Compound; Symmetry; Case; Theory; Seebeck coefficient at 300 K (doping 1e+18 per cm³) [μV/K]; Seebeck coefficient at 300 K (doping 1e+19 per cm³) [μV/K]; Seebeck coefficient at 300 K (doping 1e+20 per cm³) [μV/K]; Seebeck coefficient at 300 K (doping 1e+21 per cm³) [μV/K]
BaBr₆Th; Pmma, No. 51; hole-type charge carriers; HSE06+SOC; 584; 387; 202; 67
MgMoO₄; I4₁/amd, No. 141; hole-type charge carriers; r2SCAN+SOC; 794; 596; 400; 212